DFT results

PET-MAD-S 1.6 (machine-learned potential) gives AgP2 in P2_1/c a unit cell volume of 227.8 Å³ and a number of atoms in the cell of 12. PET-OMAD-S (machine-learned potential) gives MgZnO2 in P3m1 a unit cell volume (4 atoms) of 47.43 Å³. r2SCAN+D3(BJ) gives HfSn4S4Se6 in P3m1 a unit cell volume (Z = 1) of 371.4 Å³. PET-OMat-S (machine-learned potential) predicts that zinc-blende BeO has a unit cell volume (8 atoms) of 56.52 Å³. optB88-vdW gives Nb3W3C5 in Cm a unit cell volume of 260.2 Å³ and a number of formula units Z of 2. PET-OMat-S (machine-learned potential) predicts that Bi2PtPdO8 in P2/m has a unit cell volume of 160.4 Å³ and a number of formula units Z of 1. vdW-DF3-opt2 predicts that AgHfSc2 in P4/mmm has a unit cell volume (Z = 1) of 83.63 Å³. PBEsol gives Mn2Fe5 in P-1 a unit cell volume (14 atoms) of 150.3 Å³ and a volume per atom of 10.74 Å³. r2SCAN+rVV10 predicts that Na3Tl3MgI8 in R-3m has a unit cell volume (hexagonal axes, Z = 3) of 1738 Å³. vdW-DF3-opt1 gives Hf3Pt4Ge4 in Immm a unit cell volume (Z = 2) of 369.8 Å³. HSE06 predicts that HfSnO4 in Cmmm has a unit cell volume of 147.8 Å³ and a number of formula units Z of 2. r²SCAN gives Mg2ScY in Fm-3m a unit cell volume of 407.0 Å³ and a number of formula units Z of 4.